With GFN1-xTB (tight binding), we obtain for Ga3AlNP3 (Pmm2) a unit-cell volume (Z = 1) of 158.0 Å³.

Calculations on ordered CuTlS0.5Te1.5 (#5) with DFT (PBEsol) yield a unit-cell volume (16 atoms) of 451.0 Å³ and a volume per atom of 28.19 Å³.

Calculations on RuGaF6 (#148) with DFT (r2SCAN) yield a unit-cell volume (hexagonal axes, 24 atoms) of 285.4 Å³.

With DFT (PBEsol), we obtain for MgLiCsO2 (#12) a unit-cell volume (20 atoms) of 299.8 Å³.

With DFT (r2SCAN), we obtain for TaNbPd (P4/nmm) a unit-cell volume (Z = 2) of 101.5 Å³.

Calculations on Ga3Pt4MgSr2 (#115) with DFT (r2SCAN) yield a unit-cell volume (10 atoms) of 198.5 Å³.

Calculations on LuAlO3 (#156) with DFT (PBE) yield a unit-cell volume (Z = 1) of 62.30 Å³.

With DFT (r2SCAN), we obtain for TiMn2S4 (#8) a unit-cell volume of 255.8 Å³ and a number of formula units Z of 2.

Calculations on L21 InPd2Mn with DFT (r2SCAN) yield a unit-cell volume (Z = 4) of 259.1 Å³.

With r2SCAN+rVV10, we obtain for ScKTeSe (#160) a unit-cell volume (hexagonal axes, Z = 3) of 344.9 Å³ and a volume per atom of 28.74 Å³.

With DFT (r2SCAN), we obtain for Al7Au3Er (#167) a unit-cell volume (hexagonal axes) of 1169 Å³ and a number of atoms in the cell of 66.

With hybrid DFT (HSE06), we obtain for Sr3CaS4 (P4/mmm) a unit-cell volume of 212.2 Å³ and a number of formula units Z of 1.